{"formula": "Mn3AgN", "sg": "P-4m2, no. 115", "xc": "PBE", "unit-cell volume (Z = 1) [Å³]": 62.43, "volume per atom [Å³]": 12.49}
{"formula": "Mo2CoNiGe2", "sg": "Pmc21", "xc": "r2SCAN", "unit-cell volume [Å³]": 160.1, "number of atoms in the cell": 12, "volume per atom [Å³]": 13.34}